Computed values

We ran MACE-MPA-0 (machine-learned potential) on BaMg2Pt intermetallic [R3m, #160] and found that its volume of the conventional unit cell (hexagonal axes) is 344.2 Å³ and its number of formula units Z is 3.